First-principles data

- Y3Pt2Si4 (space group C2/m): r2SCAN meta-GGA real part of the dielectric function at 633 nm -2.4, ε_2 at 633 nm 13
- LaNiCuAs2 (space group I-4m2): r2SCAN meta-GGA real part of the dielectric function at 633 nm 2.1, ε_2 at 633 nm 12
- Cu3TiTe2Se2 (space group Cmm2): r2SCAN meta-GGA real part of the dielectric function at 633 nm 11, ε_2 at 633 nm 1.5
- Fe3Rh2 (space group P4/mmm): r2SCAN meta-GGA real part of the dielectric function at 633 nm 6.8, ε_2 at 633 nm 28
- Sr4Rh (space group Cmce): r2SCAN+rVV10 real part of the dielectric function at 633 nm -4.8, ε_2 at 633 nm 7.7
- Pt2RhIn (space group I-4m2): r2SCAN meta-GGA real part of the dielectric function at 633 nm -1.1, ε_2 at 633 nm 31
- Mg2TiIr5B2 (space group P4/mbm): r2SCAN meta-GGA real part of the dielectric function at 633 nm 8.4, ε_2 at 633 nm 20
- Sr6RhIr (space group C2/m): r2SCAN+rVV10 real part of the dielectric function at 633 nm -3.6, ε_2 at 633 nm 11